WRh4Pt4 (space group I4/mmm) was studied in DFT-r2SCAN, where its ratio of absorption cross-section to particle volume for a small sphere suspended in water at wavelengths of 400 to 700 nm equals 7.2 μm²/μm³ and its ratio of absorption cross-section to particle volume for a small sphere suspended in water at wavelengths of 700 to 1350 nm equals 2.3 μm²/μm³.
Within r2SCAN+U and HSE06, silver manganese phosphate (AgMnPO4) (space group P-1) is found to have an electronic part of the relative permittivity (εel) of 3.28, an ionic dielectric constant of 9.27, a RI of 1.81, a birefringence of 0.015, an optical reflectivity at photon energies below Eg of 0.083 and an electronic polarizability αe of 8.88 Å³ per formula unit.
Within r2SCAN+rVV10, C13H10Ag3As2NO5 (space group P-1) is found to have a shortest C–H distance of 1.08 angstrom, a shortest C–N distance of 1.16 angstrom, a smallest carbon–carbon separation d_min of 1.39 angstrom, a shortest As–O distance of 1.66 angstrom, a shortest Ag–C distance of 2.01 angstrom and a shortest Ag–N distance of 2.09 angstrom.
Within r2SCAN+rVV10, amorphous Ge18Se82 (remark: a learned potential made the glass; this method failed its lab check; its conductivities tend to be low) is found to have a κAF(100 K) of 0.120 W/(m·K), a κAF(150 K) of 0.127 W/(m·K), a κAF(200 K) of 0.130 W/(m·K), a κAF(250 K) of 0.132 W/(m·K), a κAF(400 K) of 0.133 W/(m·K) and a κAF(500 K) of 0.134 W/(m·K).
Within PET-OMat-S (machine-learned potential), CaPt4In2Sn (space group R-3m) (remark: doubtful: it relaxed to a cell whose proportions differ from the given one's by over 8%) is found to have a min. optical phonon freq. at Γ (imag. as negative) of 31.07 cm^-1.
RuPdNi2Si2 (space group P4mm) was studied in MACE-MPA-0 (machine-learned potential), where its min. optical phonon freq. at Γ (imag. as negative) equals 123.3 cm^-1.
Tin-119 Mössbauer spectra of Sr4ZnSn (space group P-1) was studied in DFT-r2SCAN, where its Sn Mössbauer shift δ (w.r.t. CaSnO3 or SnO2) equals 1.93 mm/s.
CdSiTe3 (space group C2221) was studied in r2SCAN+rVV10, where its magnetization M equals 0.00 μ_B/atom.
Within DFT-PBEsol, Cr3OsS4 (space group P-1) is found to have a density of states within about 0.4 eV of the Fermi energy of 0.508 states/eV per atom, a Voigt–Reuss–Hill shear modulus of 90.06 GPa, a Young's modulus E in the Hill approximation of 231.5 GPa, a highest Γ-point phonon frequency of the simulation cell of 515.5 cm^-1, a polycrystalline Poisson's ratio ν (Hill average) of 0.285 and a longitudinal wave velocity of the polycrystalline aggregate of 6.396 km s⁻¹.
LaMg2Au4In (space group R-3m) was studied in DFT-r2SCAN, where its E_f equals -0.61 eV/atom.
Cu6Sn5(100) [C2/c] deposited on ScF3(110) [Pm-3m] was studied in r2SCAN+rVV10, where its shortest nearest-neighbour distance across the interface equals 2.05 angstrom and its interface dipole barrier equals -1.66 eV.
columbite-type magnesium metavanadate (evaluated at temperature T = 300 K) was studied in DFT-r2SCAN, where its grain-interior phonon thermal conductivity parallel to a at 100 nm grain size equals 3.2 W/(m·K), its lattice thermal conductivity along the b axis within a single 100 nm grain equals 3.0 W/(m·K) and its intragranular κ_lat along the c axis (grain size 100 nm) equals 5.9 W/(m·K).